We ran SevenNet-l3i5 (machine-learned potential) on the sodium thallium niobium oxide Na2TlNbO4 (space group I-42m) and found that its unit cell volume is 283.7 Å³, its number of atoms in the cell is 16 and its volume per atom is 17.73 Å³. We ran DFT-r2SCAN on the strontium calcium aluminum oxide SrCaAl4O8 (space group Imm2) and found that its cell volume is 355.6 Å³, its number of atoms in the cell is 28 and its volume per atom is 12.70 Å³. When Ba3SrAg4Se6 (space group Cm) is calculated with DFT-HSE06, the volume of the conventional unit cell (28 atoms) is 784.4 Å³. We ran MACE-MPA-0 (machine-learned potential) on FeCo2Sn (space group P4/mmm) and found that its volume of the unit cell is 53.36 Å³ and its number of formula units Z is 1. When the Mo-Cr-Ni compound MoCrNi2 (space group P4/mmm) is calculated with PET-MAD-S 1.6 (machine-learned potential), the cell volume V is 47.36 Å³ and the number of atoms in the cell is 4. When LuCrC2 (space group Pnma) is calculated with DFT-r2SCAN, the conventional cell volume is 178.4 Å³ and the number of atoms in the cell is 16. When pyrochlore Er2Mn2O7 is calculated with r2SCAN+U, the volume of the conventional unit cell is 953.9 Å³ and the number of atoms in the cell is 88. We ran DFT-r2SCAN on BeInAlTeSe3 (space group P1) and found that its cell volume is 181.9 Å³, its number of atoms in the cell is 7 and its volume per atom is 25.99 Å³. When Mo2SiGe3 (space group Amm2) is calculated with PET-MAD-S 1.6 (machine-learned potential), the cell volume is 174.8 Å³ and the number of atoms in the cell is 12. We ran r2SCAN+rVV10 on the scandium cobalt carbide ScCoC2 (space group P4/nmm) and found that its cell volume is 79.79 Å³ and its number of formula units Z is 2. We ran r2SCANh on Ag16Hg7PdGe8S32 (space group P1) and found that its cell volume V is 1462 Å³ and its number of formula units Z is 1. We ran DFT-PBEsol on PbSi5C6 (space group Pmm2) and found that its conventional cell volume (12 atoms) is 136.3 Å³. We ran DFT-r2SCAN on KAc2Te3 (space group P-3m1) and found that its cell volume V (Z = 1) is 241.0 Å³. We ran DFT-PBE on zinc-blende GaP (space group F-43m) and found that its cell volume is 167.1 Å³, its number of atoms in the cell is 8 and its volume per atom is 20.89 Å³. We ran r2SCANh on Ni3TeO6 (space group R3) and found that its volume of the unit cell (hexagonal axes) is 308.4 Å³ and its number of formula units Z is 3. We ran DFT-PBEsol on BaPb3Cu4Te8 (space group I4mm) and found that its conventional cell volume (Z = 2) is 905.2 Å³. When Ag2Cu3AuSn2 (space group Pm) is calculated with DFT (LDA), the unit cell volume is 124.3 Å³ and the number of formula units Z is 1. We ran DFT-PBEsol on B33 ZrPt and found that its volume of the conventional unit cell (8 atoms) is 149.5 Å³. When the lanthanum titanium iron germanide LaTiFe2Ge2 (space group P-3m1) is calculated with DFT-PBEsol, the unit-cell volume is 100.9 Å³, the number of formula units Z is 1 and the volume per atom is 16.82 Å³. When InAl2As3 (space group I-4m2) is calculated with PET-OMAD-S+D3(BJ) (machine-learned potential), the unit cell volume (Z = 2) is 285.9 Å³ and the volume per atom is 23.82 Å³. We ran DFT-HSE06 on the iron ruthenium phosphide Fe3RuP4 (space group C2) and found that its unit cell volume (16 atoms) is 187.8 Å³. When R-Nb2O5 is calculated with MACE-MPA-0+D3(BJ) (machine-learned potential), the unit-cell volume is 198.2 Å³, the number of atoms in the cell is 14 and the volume per atom is 14.15 Å³. We ran HSEsol on Ni2Pd2Au3In2 (space group Cm) and found that its conventional cell volume (Z = 2) is 277.2 Å³ and its volume per atom is 15.40 Å³. We ran DFT-PBEsol on the La-Cu-Al compound La5Cu4Al (space group P4/mmm) and found that its unit cell volume is 237.2 Å³ and its number of formula units Z is 1.